## tetragonal Ga9Zr2Sc in P4/mmm
r²SCAN results
450 nm reflectance: 63 %
550 nm reflectance: 59 %
633 nm reflectance: 57 %
650 nm reflectance: 57 %

## MgHfN2 in I41/amd, Al on Hf's site, in the growth that favours it most
r2SCAN with HSE06 band edges results
formation energy (E_F = E_g/2): 1.87 eV